Computed values

Calculations on In3Nb12Ta (#47) with DFT-r2SCAN yield an energy above hull of 4 meV/atom, a cohesive energy of 5.84 eV/atom, a states at Fermi level of 1.08 per eV per atom, an unenhanced Sommerfeld coefficient of 40.6 mJ/(mol K²), a density of 9.15 g/cm³ and a formation energy with spin-orbit coupling of -0.074 eV/atom.
Calculations on Zn2Pd8P (#123) with DFT-r2SCAN yield an energy above hull of 26 meV/atom, a cohesive energy of 3.99 eV/atom, a states at Fermi level of 0.57 per eV per atom, an unenhanced Sommerfeld coefficient of 14.9 mJ/(mol K²) and a density of 10.43 g/cm³.
With DFT-r2SCAN, we obtain for ZrHf2Sc (#44) an energy above hull of 17 meV/atom, a cohesive energy of 5.61 eV/atom, a states at Fermi level of 0.64 per eV per atom, an unenhanced Sommerfeld coefficient of 6.00 mJ/(mol K²), a density of 8.92 g/cm³ and a formation energy with spin-orbit coupling of -0.001 eV/atom.
Calculations on HgSb2 (#63) with r2SCAN+rVV10 yield an energy above hull of 56 meV/atom, a cohesive energy of 2.06 eV/atom, a states at Fermi level of 0.36 per eV per atom, an unenhanced Sommerfeld coefficient of 2.55 mJ/(mol K²), a density of 8.61 g/cm³ and a formation energy with spin-orbit coupling of 0.052 eV/atom.